DFT results

Cu2GeTe3 (space group Cm) by r²SCAN → volume of the unit cell (24 atoms) 648.4 Å³
In2 La5 (space group No. 72) by r2SCAN+rVV10 → volume of the unit cell 923.7 Å³, number of atoms in the cell 28
Cd6 S2 Se1 Te3 (space group No. 1) by r²SCAN → volume of the unit cell 366.8 Å³, number of atoms in the cell 12, volume per atom 30.56 Å³
Mg3Sc2Rh (space group P4/mmm) by AM05 → volume of the unit cell 123.0 Å³, number of formula units Z 1
Ga2 Ge1 S6 Sn1 (space group No. 43) by r2SCAN+D3 → volume of the unit cell 3794 Å³, number of formula units Z 16, volume per atom 23.71 Å³
Ca1 Pb1 Se2 (space group No. 123) by GGA-PBE → volume of the unit cell 113.8 Å³, number of atoms in the cell 4
LuSeO3F (space group P21/m) by HSE → volume of the unit cell 193.8 Å³, number of formula units Z 2, volume per atom 16.15 Å³
MgS (space group P42/mnm) by PET-OMat-S (machine-learned potential) → volume of the unit cell 192.5 Å³, number of formula units Z 4
Al1 As4 Ga1 Hg1 Si1 (space group No. 7) by HSE → volume of the unit cell (Z = 2) 374.9 Å³
Nb10Co2Pt3 (space group Pnnm) by r²SCAN → volume of the unit cell (30 atoms) 492.6 Å³
Cu2 Mo1 Ti1 (space group No. 99) by GGA-PBEsol → volume of the unit cell 54.56 Å³, number of formula units Z 1
Se1 Si1 Ti1 (space group No. 129) by r2SCAN+rVV10 → volume of the unit cell 97.44 Å³, number of atoms in the cell 6
sodium indate (NaInO<sub>2</sub>) (space group No. 122) by r2SCAN+D3(BJ) (remark: doubtful: it relaxed to a cell whose proportions differ from the given one's by over 8%) → volume of the unit cell 237.0 Å³, number of atoms in the cell 16
Ba2 O6 Ta1 Zr1 (space group No. 123) by GGA-PBEsol → volume of the unit cell (Z = 1) 140.6 Å³
FeB-type titanium monosilicide (space group No. 62) by vdW-DF3-opt2 → volume of the unit cell (8 atoms) 117.7 Å³
As3 Ga4 P1 (space group No. 215) by GGA-PBE → volume of the unit cell 184.0 Å³, number of formula units Z 1
Si4 Ta1 V1 Zr2 (space group No. 47) by GGA-PBE → volume of the unit cell (Z = 1) 129.8 Å³, volume per atom 16.23 Å³
Ge1 La4 Se3 (space group No. 139) by r²SCAN → volume of the unit cell 466.9 Å³, number of formula units Z 2, volume per atom 29.18 Å³
F1 Li2 Te2 Y1 (space group No. 65) by GGA-PBE → volume of the unit cell 327.3 Å³, number of formula units Z 2, volume per atom 27.28 Å³
ZrMnIr2 (space group Fm-3m) by GGA-PBEsol → volume of the unit cell 250.2 Å³, number of formula units Z 4
aluminum fluoride (AlF<sub>3</sub>) (space group No. 155) by r²SCAN → volume of the unit cell (hexagonal axes) 477.1 Å³, number of atoms in the cell 48
scheelite-type calcium molybdate by DFT-LDA → volume of the unit cell 291.1 Å³, number of formula units Z 4
Al3 As3 In4 Sb4 (space group No. 160) by r²SCAN → volume of the unit cell (hexagonal axes, Z = 3) 1248 Å³
As1 P1 Se3 (space group No. 12) by r2SCAN+rVV10 → volume of the unit cell (20 atoms) 465.4 Å³
B1 In1 Ir1 Ni2 (space group No. 123) by r²SCAN → volume of the unit cell 63.10 Å³, number of formula units Z 1
ZrSnS2Se2 (space group P-3m1) by rev-vdW-DF2 → volume of the unit cell 290.8 Å³, number of formula units Z 2
Hf1 S3 Se1 W1 (space group No. 156) by rev-vdW-DF2 → volume of the unit cell (Z = 1) 123.9 Å³
sodium bismuth titanate (NaBiTi<sub>2</sub>O<sub>6</sub>) (space group No. 99) by r²SCAN → volume of the unit cell (10 atoms) 126.4 Å³
Cd1 Mg3 O4 (space group No. 221) by GGA-PBE → volume of the unit cell 87.63 Å³, number of atoms in the cell 8
hexagonal ZrO (space group P-62m) by r²SCAN → volume of the unit cell 77.22 Å³, number of atoms in the cell 6
As1 Ba1 Cd1 Sb1 (space group No. 44) by r²SCAN → volume of the unit cell 478.2 Å³, number of formula units Z 4
potassium hexaboride (KB<sub>6</sub>) (space group No. 221) by r²SCAN → volume of the unit cell 74.55 Å³, number of formula units Z 1